DFT results

Crystal & Symmetry & Case & Theory & Remark & Result \\
\hline
cassiterite (SnO2) & - & vacancy–In complex (V_O–In_Sn) & PBE0 & at or just beyond a band edge in HSE06 & transition level above valence band (+1/-1) 3.24 eV; transition level below conduction band (+1/-1) 0.31 eV \\
orthorhombic RbAgSe4 & P212121, no. 19 & P substitutional on Se, site at 0.14 0.36 0.82, multiplicity 4, Wyckoff letter a & r2SCAN+rVV10 with HSE06 band edges & - & transition level above valence band (+1/0) 0.48 eV; transition level below conduction band (+1/0) 1.47 eV; transition level above valence band (0/-1) 1.03 eV; transition level below conduction band (0/-1) 0.91 eV \\
brookite TiO2 & - & N substitutional on O, on the 8c site with fractional coordinates (0.18, 0.51, 0.35) & r2SCAN with HSE06 band edges & further charges may be stable & transition level above valence band (+3/-1) 1.71 eV; transition level below conduction band (+3/-1) 2.16 eV \\
monoclinic YSc2In3Se6 & C2/m, no. 12 & Y vacancy & r2SCAN+rVV10 with HSE06 band edges & - & transition level above valence band (0/-1) 0.00 eV; transition level below conduction band (0/-1) 0.73 eV; transition level above valence band (-1/-2) 0.01 eV; transition level below conduction band (-1/-2) 0.72 eV; transition level above valence band (-2/-3) 0.02 eV; transition level below conduction band (-2/-3) 0.71 eV \\